| Formula | Space group | Case | Functional | Remark | Result | experiment |
|---|---|---|---|---|---|---|
| monoclinic PbSbTe₃ | P2₁/m, #11 | - | LDA | without LO-TO splitting | top zone-centre optical mode 146 cm-1 | - |
| (010) monoclinic DyP₅ surface | P2₁/m, #11 | P-terminated, with P and P beneath, from the bulk band edges | HSE06 | 4f levels left out | CBM depth below vacuum 4.90 eV | - |
| monoclinic ordered Sn₀.₂₅Ge₀.₇₅S | Pm, #6 | - | r2SCAN and r2SCAN+rVV10 | - | maximum polar LO phonon wavenumber 334 cm-1 | - |
| rhombohedral GaLaSe₂ | R-3m, #166 | temperature: 300, bands: hse06, carriers: electrons, doping: 19 | AMSET without the carriers' screening of phonons (r2SCAN's bands fitted to HSE06's, with spin-orbit coupling) | - | AMSET-predicted Seebeck coefficient α at 300 K for 10¹⁹ cm⁻³ electron doping -337 uV/K; AMSET power factor at 300 K and optimal electron doping 6.6 μW/(cm K²); n-type PF_max at 300 K (AMSET, best axis) 7.8 μW/(cm K²); ratio of the maximum n-type power factor along the best axis to the worst-axis power factor at the same carrier concentration (AMSET, 300 K) 1.9; peak n-type ZT at 300 K with an assumed lattice thermal conductivity 0.16 | - |
| trigonal HgMnO₆Po | P312, #149 | - | r²SCAN | - | V/N 12.9 Å³ per atom | - |
| rhombohedral Cr₂O₁₂S₃ | R-3, #148 | - | BEEF-vdW, with its ensemble's spread | - | ΔEf -1.47 eV atom⁻¹ | formation enthalpy -695.7 kcal/mol (298 K) |
| orthorhombic C₁₁H₁₀Cl₂N₄OZn | Fdd2, #43 | - | r2SCAN+rVV10 | without LO-TO splitting | top zone-centre optical mode 3403 cm-1 | - |
| PbHfO3 | Pbam | - | PBEsol | - | shear modulus (isotropic average) 75.3 GPa; E_iso 190 GPa; ν_iso 0.264; elastic modulus C11 198 GPa; elastic modulus C12 94.1 GPa; elastic modulus C13 62.7 GPa | - |